According to r²SCAN+U, CaFe2(SeO3)4 (P1) has a shear modulus G of 30.6 GPa, an E-modulus of 78.2 GPa, a Poisson's ratio σ of 0.28, a density of 4.21 g cm⁻³, a bulk modulus of elasticity of 56.3 GPa and a universal anisotropy factor A_U of 0.61.
According to DFT (r2SCAN), AlF3 (Pnma) has a shear modulus G of 52 GPa and an E-modulus of 123 GPa.
According to DFT (r2SCAN), Ti2IrPd (P4/mmm) has a shear modulus G of 77.7 GPa, an E-modulus of 206 GPa, a Poisson's ratio σ of 0.33, a density of 10.8 g cm⁻³, a bulk modulus of elasticity of 197 GPa and a universal anisotropy factor A_U of 0.38.
At the DFT (r2SCAN) level, BaCuMgF7 (P21/c) shows a shear modulus G of 34.8 GPa, an E-modulus of 88.9 GPa, a Poisson's ratio σ of 0.28, a density of 4.69 g cm⁻³, a bulk modulus of elasticity of 66.3 GPa and a universal anisotropy factor A_U of 0.47.
According to DFT (r2SCAN), Sr2PdPtO6 (R-3) has a shear modulus G of 57.7 GPa, an E-modulus of 155 GPa, a Poisson's ratio σ of 0.34, a density of 7.65 g cm⁻³, a bulk modulus of elasticity of 161 GPa and a universal anisotropy factor A_U of 0.15.
At the DFT (r2SCAN) level, DyYO3 (C2) shows a shear modulus G of 67 GPa and an E-modulus of 175 GPa.
At the DFT (r2SCAN) level, Ca4O(PO4)2 (P21) shows a shear modulus G of 45 GPa and an E-modulus of 115 GPa.
At the DFT (r2SCAN) level, GdScO3 (Pnma) shows a shear modulus G of 88.5 GPa, an E-modulus of 228 GPa, a Poisson's ratio σ of 0.29, a density of 6.64 g cm⁻³, a bulk modulus of elasticity of 176 GPa and a universal anisotropy factor A_U of 0.09. As measured, it has a density of 6.638 g/cm³ (perovskite, from unit-cell volume).
According to DFT (r2SCAN), Er2Ni12P7 (P-6) has a shear modulus G of 78.7 GPa, an E-modulus of 207 GPa, a Poisson's ratio σ of 0.32, a density of 8.22 g cm⁻³, a bulk modulus of elasticity of 189 GPa and a universal anisotropy factor A_U of 0.02.
According to DFT (r2SCAN), MgZnIn2F6 (Fm-3m) has a shear modulus G of 33.4 GPa, an E-modulus of 88.3 GPa, a Poisson's ratio σ of 0.32, a density of 5.24 g cm⁻³, a bulk modulus of elasticity of 81.6 GPa and a universal anisotropy factor A_U of 0.04.
At the r²SCAN+rVV10 level, AuGaSe2 (Cc) shows a shear modulus G of 18 GPa and an E-modulus of 45 GPa.
According to DFT (r2SCAN), Sr3(BO3)As (P63/mmc) has a shear modulus G of 40.9 GPa, an E-modulus of 99.8 GPa, a Poisson's ratio σ of 0.22, a density of 4.19 g cm⁻³, a bulk modulus of elasticity of 57.5 GPa and a universal anisotropy factor A_U of 0.36.
According to DFT (r2SCAN), Mg2Pd3Sn (P-3m1) has a shear modulus G of 39.5 GPa, an E-modulus of 107 GPa, a Poisson's ratio σ of 0.35, a density of 8.22 g cm⁻³, a bulk modulus of elasticity of 119 GPa and a universal anisotropy factor A_U of 2.4.
According to DFT (r2SCAN), Er(SO4)(OH) (P21/c) has a shear modulus G of 44.7 GPa, an E-modulus of 112 GPa, a Poisson's ratio σ of 0.25, a density of 5.40 g cm⁻³, a bulk modulus of elasticity of 72.7 GPa and a universal anisotropy factor A_U of 0.45.
At the DFT (r2SCAN) level, ErHP4O12 (P21/c) shows a shear modulus G of 32.1 GPa, an E-modulus of 75.7 GPa, a Poisson's ratio σ of 0.18, a density of 3.54 g cm⁻³, a bulk modulus of elasticity of 37.5 GPa and a universal anisotropy factor A_U of 0.50.
According to DFT (r2SCAN), LuCuIn (P-62m) has a shear modulus G of 48.0 GPa, an E-modulus of 122 GPa, a Poisson's ratio σ of 0.27, a density of 9.87 g cm⁻³, a bulk modulus of elasticity of 89.4 GPa and a universal anisotropy factor A_U of 2.3.
According to r²SCAN+rVV10, C12H8O3 (P-1) has a shear modulus G of 5.6 GPa, an E-modulus of 14.8 GPa, a Poisson's ratio σ of 0.32, a density of 1.56 g cm⁻³, a bulk modulus of elasticity of 13.1 GPa and a universal anisotropy factor A_U of 10.
According to DFT (r2SCAN), BaMn2AsN2 (P-1) has a shear modulus G of 19.6 GPa, an E-modulus of 50.3 GPa, a Poisson's ratio σ of 0.28, a density of 4.95 g cm⁻³, a bulk modulus of elasticity of 28.6 GPa and a universal anisotropy factor A_U of 4.0.
At the DFT (r2SCAN) level, V3Mo2B6 (Cmmm) shows a shear modulus G of 223 GPa and an E-modulus of 538 GPa.
At the r²SCAN+U level, BiCu3Mn4O12 (Im-3) shows a shear modulus G of 103 GPa, an E-modulus of 266 GPa, a Poisson's ratio σ of 0.29, a density of 6.93 g cm⁻³, a bulk modulus of elasticity of 214 GPa and a universal anisotropy factor A_U of 0.01.
According to r²SCAN+rVV10, KTlCl4 (I41/a) has a shear modulus G of 6.8 GPa, an E-modulus of 18.1 GPa, a Poisson's ratio σ of 0.33, a density of 3.62 g cm⁻³, a bulk modulus of elasticity of 17.7 GPa and a universal anisotropy factor A_U of 0.52.
According to DFT (r2SCAN), YTeF (Cmcm) has a shear modulus G of 25 GPa and an E-modulus of 65 GPa.
At the DFT (r2SCAN) level, Mn2Ge (P63/mmc) shows a shear modulus G of 44.4 GPa, an E-modulus of 114 GPa, a Poisson's ratio σ of 0.28, a density of 7.00 g cm⁻³, a bulk modulus of elasticity of 86.6 GPa and a universal anisotropy factor A_U of 0.79.
According to DFT (r2SCAN), TiVMn2As4 (P2/m) has a shear modulus G of 57.7 GPa, an E-modulus of 141 GPa, a Poisson's ratio σ of 0.23, a density of 6.09 g cm⁻³, a bulk modulus of elasticity of 85.9 GPa and a universal anisotropy factor A_U of 0.63.
According to DFT (r2SCAN), LiAg3Ir2O6 (C2/m) has a shear modulus G of 24.7 GPa, an E-modulus of 69.0 GPa, a Poisson's ratio σ of 0.39, a density of 8.87 g cm⁻³, a bulk modulus of elasticity of 98.4 GPa and a universal anisotropy factor A_U of 2.6.
At the r²SCAN+rVV10 level, AuSbS2 (P-1) shows a shear modulus G of 10.5 GPa, an E-modulus of 27.8 GPa, a Poisson's ratio σ of 0.33, a density of 6.23 g cm⁻³, a bulk modulus of elasticity of 17.1 GPa and a universal anisotropy factor A_U of 13.
At the DFT (r2SCAN) level, Ba2GeO2S2 (P21/m) shows a shear modulus G of 22.4 GPa, an E-modulus of 57.6 GPa, a Poisson's ratio σ of 0.28, a density of 4.66 g cm⁻³, a bulk modulus of elasticity of 44.0 GPa and a universal anisotropy factor A_U of 0.40.
At the DFT (r2SCAN) level, La(CN2)F (P21/m) shows a shear modulus G of 39.4 GPa, an E-modulus of 103 GPa, a Poisson's ratio σ of 0.31, a density of 4.88 g cm⁻³, a bulk modulus of elasticity of 85.2 GPa and a universal anisotropy factor A_U of 1.7.
According to DFT (r2SCAN), Y2Co3Ga9 (Cmcm) has a shear modulus G of 76 GPa and an E-modulus of 188 GPa.
According to DFT (r2SCAN), TiNi4As2 (P42/mnm) has a shear modulus G of 60 GPa and an E-modulus of 162 GPa.
At the DFT (r2SCAN) level, LaAgGa (C2/m) shows a shear modulus G of 30.6 GPa, an E-modulus of 78.8 GPa, a Poisson's ratio σ of 0.29, a density of 7.32 g cm⁻³, a bulk modulus of elasticity of 59.4 GPa and a universal anisotropy factor A_U of 0.40.
At the DFT (r2SCAN) level, Mg2Ag4Sn (Immm) shows a shear modulus G of 21.0 GPa, an E-modulus of 57.0 GPa, a Poisson's ratio σ of 0.36, a density of 7.19 g cm⁻³, a bulk modulus of elasticity of 64.7 GPa and a universal anisotropy factor A_U of 2.4.